First-principles data

| crystal | symmetry | theory | result |
|---|---|---|---|
| Sr2NiGa | R3m | r²SCAN+rVV10 | unit cell volume (hexagonal axes) 376.3 Å³; number of atoms in the cell 12 |
| CoTi₂WN₅ | Cm, monoclinic | HSE | unit cell volume (18 atoms) 182.5 Å³ |
| TaNbWMo | P4mm, tetragonal | r²SCAN+SOC | unit cell volume 66.81 Å³; number of formula units Z 1; volume per atom 16.70 Å³ |
| KGdTe4 | P4/nbm | PET-OMat-S+D3(BJ) (machine-learned potential) | unit cell volume 398.5 Å³; number of atoms in the cell 12 |